At the r2SCAN meta-GGA level, SrSi7P10 (space group P1, #1) shows a largest component of the Pockels tensor of 5.81 pm/V, a maximum n³r of 185 pm/V and a highest n³r normalized by the relative permittivity in the field direction of 10.8 pm/V.

At the r²SCAN+D3(BJ) level, Hf2Au3Li (space group P4mm) (on the lattice of Hf2Au3Cu) shows a density of states within about 0.2 eV of the Fermi energy of 0.467 states/eV per atom.

According to r2SCAN meta-GGA, ZrTaC2 (space group P4mm) (on the lattice of TiTaC2) has an electron-phonon resistivity at 300 K of 14.5 μΩ-cm.

At the r2SCAN meta-GGA level, the Mn–Ga complex (Mn_i–Ga_Si) in Si-I shows a (+1/0) CTL above the VBM of 0.47 eV.